tin(II) phenylphosphonate (C6H5O3PSn) (Cc) by r²SCAN+rVV10 and r²SCAN => elastic constant (C11) 39.5 GPa, elastic constant (C12) 12.3 GPa, elastic constant (C13) 15.5 GPa, elastic constant (C22) 10.2 GPa, elastic constant (C23) 7.9 GPa, elastic constant (C33) 26.2 GPa